compound	space group	method	remark	result
Mn₃Si₂Te₆	P3̄1c	r2SCAN+rVV10	-	average on-site force constant of Mn 51 N/m; average on-site force constant of Si 203 N/m; average on-site force constant of Te 99 N/m
CdHgS₂	R3̄m	r2SCAN+rVV10	-	average electron effective mass 0.23 m_e
LaSe₆Tb₂Tl₃	C2/m	r2SCAN+rVV10	4f levels left out	E_hull 4 meV atom⁻¹; mass density 7.21 g/cm3; ΔE_f with SOC -1.583 eV atom⁻¹
CeCuIn	P-62m	r2SCAN	-	E_f -0.4 eV atom⁻¹
Li2La2Si3	Cmcm	r2SCAN	-	electric field gradient V_zz at Li -0.05 ×10²¹ V/m²; asymmetry parameter η of the Li EFG tensor 0.25; magnitude of C_Q(Li) 0.053 MHz; highest zero-field quadrupole resonance frequency of the Li nuclei 0.027 MHz
CuScSnTe₃	P2₁/m	r2SCAN+rVV10	-	E_f -0.7 eV atom⁻¹
AuPdSn₂	P3̄m1	r2SCAN	-	interband part of Im ε(ω) at a photon energy of 3 eV 7.8; interband part of Im ε(ω) at a photon energy of 5 eV 4.6
As₈Sc₃Y₅	R3̄m	r2SCAN	-	G 57.8 GPa; Young's modulus E 141 GPa; Poisson coefficient 0.22; mass density 5.29 g/cm3; modulus of hydrostatic compression 84.4 GPa; universal elastic anisotropy (A_U) 0.39